Task: estimate the r2SCAN meta-GGA result for tetragonal Al8EuFe4 (#139).
Answer: interband ε2 (0.5 eV) 68, interband ε2 (0.75 eV) 38, interband ε2 (1 eV) 33, interband ε2 (1.25 eV) 30, interband ε2 (1.5 eV) 20 and interband ε2 (2 eV) 16

Q: What does r2SCAN meta-GGA give for Mo3Al2C (P4132)?
A: The interband ε2 (0.5 eV) is 110, the interband ε2 (0.75 eV) is 72, the interband ε2 (1 eV) is 47, the interband ε2 (1.25 eV) is 41, the interband ε2 (1.5 eV) is 28 and the interband ε2 (2 eV) is 20.